First-principles data

r2SCAN+U+rVV10 gives AgMoCl6 (R-3) a total spin moment of 1.00 μB per formula unit. r2SCAN meta-GGA gives cubic cobalt antimony sulfide (CoSbS) (P2_13) a total spin moment of 0.00 μB per formula unit. r2SCAN meta-GGA gives NbCoGa5 (P4/mmm) a total spin moment of 0.00 μB per formula unit. r2SCAN meta-GGA gives monoclinic Cu1 Ge4 Hf4 (C2/m) a total spin moment of 0.00 μB per formula unit. BLYP predicts that monoclinic Ni2 Pd1 Pt1 (C2/m) (remark: another spin order may be lower) has a total spin moment of 2.11 μB per formula unit. r2SCAN meta-GGA predicts that orthorhombic Co2 Ga1 Mn3 (Cmmm) (remark: the magnetic order is undecided) has a total spin moment of 12.80 μB per formula unit. r2SCAN+U gives Ag3NiF6 (P21/c) a total spin moment of 1.0 μB per formula unit. DFT (PBEsol) predicts that monoclinic Mn4 S8 Ti1 (C2/m) has a total spin moment of 0.00 μB per formula unit. DFT (PBE) gives BaCu2 (P6/mmm) a total spin moment of 0.00 μB per formula unit. r2SCAN+U gives tetragonal manganese(II) sulfate (MnSO4) (I-4) a total spin moment of 0.00 μB per formula unit. vdW-DF3-opt2 gives NaSnTe (P-3m1) a total spin moment of 0.00 μB per formula unit. HSE06 hybrid DFT gives orthorhombic germania (GeO2) (Cmcm) a total spin moment of 0.00 μB per formula unit.